Compound & Symmetry & Theory & Result \\
\hline
TiNb$_3$S$_5$Se$_3$ & P3m1 & r2SCAN+rVV10 & cell volume V 247.7 Å³; number of atoms in the cell 12; volume per atom 20.64 Å³ \\
cadmium zinc oxide (Cd$_3$ZnO$_4$) & P-43m & PBE+D3(BJ) & cell volume V 121.7 Å³; number of atoms in the cell 8 \\